Computed values

At the r2SCAN+rVV10 level, CeNBr in #129 shows an E above hull of 0.0 meV/atom, a cohesive energy (E_coh) of 5.53 eV/atom and a mass density of 6.30 g/cc. According to DFT (r2SCAN), LiScPtSn in F-43m (+3% biaxial strain in the (001) plane, other dimensions held) has a strain energy of 21.43 meV/atom and an average in-plane stress (σxx + σyy)/2 (tensile > 0) of 6.482 GPa. At the hybrid DFT (HSE06) level, Al3GaS4Te2 in Cm shows a ΔEf of -0.9 eV/atom. At the DFT (r2SCAN) level, ScAu4In in #65 shows a colour parameter L* of 79, an a* (CIELAB colour) of -1, a CIELAB yellow-blue coordinate b* of -1 and a C*ab of 2. At the r2SCAN+rVV10 level, MgPdO3 in R3c shows a ΔEf of -1.6 eV/atom. According to hybrid DFT (HSE06), NiSnOS in #2 has a calculated Eg of 1.5 eV. At the r2SCAN + spin-orbit coupling level, Ca3CdBr8 in #166 shows a valence-band spin-splitting energy of 0.00 meV, a linear-in-k valence-band spin-splitting parameter of 0.00 eV Å, a spin splitting ΔCB of 0.00 meV and a SOC-induced spin-splitting parameter α (conduction band) of 0.00 eV Å. According to OFR2, a neutral V_Al center (next to 4 Al, 2 Ir and 6 Pt) in IrPt2Al3 in #139 (24-atom cell, from the pure elements) (remark: doubtful: it includes the strain energy of another functional's geometry) has a formation energy of 1.6 eV.